DFT results

DFT-r2SCAN gives SrPt2Zn3 (P6/mmm) an absorption cross section per unit volume of a small sphere in water from 400 to 700 nm of 31 μm²/μm³ and an absorption cross section per unit volume of a small sphere in water from 700 to 1350 nm of 4.5 μm²/μm³. DFT-r2SCAN predicts that HfTi4Ta (#12) has an electronic density of states at the Fermi level N(E_F) of 1.28 per eV per atom. AM05 gives Ga4P2SbAs (#8) (1 + 1 superlattice) an E_f of -0.26 eV per atom. SevenNet-0 (machine-learned potential) gives Ba2AlBiO6 (#225) a lowest ω_opt(Γ) (< 0 if imaginary) of 117.5 cm⁻¹. DFT-r2SCAN gives Sc3Ir3Co3Al2In (#44) an average bond length from In to its 8 closest atoms of 2.734 Å. DFT-PBEsol predicts that GdBi2O4Cl (#123) (-2% biaxial strain in the (001) plane) has a lowest ω_opt(Γ) (< 0 if imaginary) of 59.04 cm⁻¹. r2SCAN+rVV10 predicts that trigonal Ta2C(01-11) on top of cubic AuZn(110) has an ideal work of separation of 2.95 J m-2, a d_min (film–substrate) of 2.12 Å and a contact potential difference Φ(Ta2C) − Φ(AuZn) of -0.40 eV. DFT-r2SCAN predicts that K3TlF4 (#139) has a shortest K–F bond length of 2.62 Å and a shortest Tl–F bond length of 2.69 Å.